Compound	Symmetry	Theory	Result
MnRh5	P4/mmm, #123	r²SCAN	nearest neighbours (Mn–Rh) 2.65 Å; nearest neighbours (Rh–Rh) 2.69 Å
MnPd6Ag3	P21/m, #11	r²SCAN	nearest neighbours (Mn–Pd) 2.63 Å; nearest neighbours (Pd–Ag) 2.74 Å; nearest neighbours (Pd–Pd) 2.77 Å
Hf3AsN	Cmcm, #63	r²SCAN	nearest neighbours (Hf–N) 2.20 Å; nearest neighbours (Hf–As) 2.68 Å
Ni7In3	C2/m, #12	r²SCAN	nearest neighbours (Ni–In) 2.53 Å; nearest neighbours (Ni–Ni) 2.56 Å
LaMg12	I4/mmm, #139	r²SCAN	nearest neighbours (Mg–Mg) 2.95 Å; nearest neighbours (La–Mg) 3.64 Å
NiPt2O6	P-31m, #162	r²SCAN+U	nearest neighbours (Pt–O) 1.98 Å; nearest neighbours (Ni–O) 2.07 Å
Na2MgPdH6	P4/mmm, #123	r²SCAN	nearest neighbours (Pd–H) 1.68 Å; nearest neighbours (Mg–H) 1.87 Å; nearest neighbours (Na–H) 2.50 Å
Rb2ThI5Cl	I4mm	r²SCAN+rVV10	nearest neighbours (Th–Cl) 2.63 Å; nearest neighbours (Th–I) 3.03 Å; nearest neighbours (Rb–I) 4.05 Å
MnRh2Te2Se2	C2/m, #12	r²SCAN	nearest neighbours (Rh–Se) 2.60 Å; nearest neighbours (Rh–Te) 2.60 Å; nearest neighbours (Mn–Se) 2.67 Å
Fe9ZnSi2	I4/mmm	r²SCAN	nearest neighbours (Fe–Fe) 2.43 Å; nearest neighbours (Fe–Si) 2.44 Å; nearest neighbours (Fe–Zn) 2.53 Å
HfNb2Zn6	R-3m	r²SCAN	nearest neighbours (Zn–Zn) 2.44 Å; nearest neighbours (Nb–Zn) 2.85 Å; nearest neighbours (Hf–Zn) 2.87 Å
YScSbTe	R3m, #160	r²SCAN+rVV10	nearest neighbours (Sc–Sb) 2.86 Å; nearest neighbours (Sc–Te) 3.02 Å; nearest neighbours (Y–Sb) 3.05 Å
NbZn2	Fd-3m	r²SCAN	nearest neighbours (Zn–Zn) 2.50 Å; nearest neighbours (Nb–Zn) 2.93 Å
AgMgHg2F8	P-1, #2	r²SCAN	nearest neighbours (Mg–F) 1.97 Å; nearest neighbours (Ag–F) 2.09 Å; nearest neighbours (Hg–F) 2.25 Å
YRuO4	P21/c	r²SCAN	nearest neighbours (Ru–O) 1.88 Å; nearest neighbours (Y–O) 2.22 Å
MgHfZr6	P4/mmm, #123	r²SCAN	nearest neighbours (Hf–Zr) 3.18 Å; nearest neighbours (Zr–Zr) 3.18 Å; nearest neighbours (Mg–Zr) 3.19 Å
Np2H2Br3Cl	P3m1, #156	r²SCAN+rVV10	nearest neighbours (Np–H) 2.28 Å; nearest neighbours (Np–Cl) 2.87 Å; nearest neighbours (H–Br) 2.98 Å; nearest neighbours (Np–Br) 3.00 Å
YScAu	Pnma, #62	r²SCAN	nearest neighbours (Sc–Au) 2.72 Å; nearest neighbours (Y–Au) 2.92 Å
Cu6GaSn	Pmm2	r²SCAN	nearest neighbours (Cu–Cu) 2.54 Å; nearest neighbours (Cu–Ga) 2.59 Å; nearest neighbours (Cu–Sn) 2.67 Å
PuVO3	P-1	r²SCAN+U	nearest neighbours (V–O) 1.96 Å; nearest neighbours (Pu–O) 2.33 Å
U4PdGa12	Im-3m, #229	r²SCAN	nearest neighbours (Pd–Ga) 2.54 Å; nearest neighbours (Ga–Ga) 2.79 Å; nearest neighbours (U–Ga) 3.05 Å
MgInSn6	P4/mmm, #123	r²SCAN	nearest neighbours (In–Sn) 3.22 Å; nearest neighbours (Mg–Sn) 3.22 Å; nearest neighbours (Sn–Sn) 3.22 Å
La2IrPt4Ga3	P-4m2, #115	r²SCAN	nearest neighbours (Pt–Ga) 2.48 Å; nearest neighbours (Ir–Pt) 2.64 Å; nearest neighbours (La–Pt) 3.14 Å
Cs2Mo7O22	C2/c, #15	r²SCAN	nearest neighbours (Mo–O) 1.69 Å; nearest neighbours (Cs–O) 3.01 Å